Computed values

When an In3Ag8O6(0001) slab (space group P-3) is calculated with RPBE (remark: relaxed again to a volume 8% larger than its try's), the RPBE-calculated adsorption energy E_ads for OH is 0.73 eV.